DFT results

* trigonal B$_{6}$P$_{5}$N in P31m: GFN1-xTB (tight binding) unit cell volume 129.3 Å³, number of formula units Z 1